Formula & Space group & Theory & Volume [Å³ per atom] \\
\hline
monoclinic Sc6SbAs2Te3 & C2/m & DFT (r2SCAN) & 23.8 \\
Ba4GeSeBr2 & P2/m & r²SCAN+rVV10 & 38.2 \\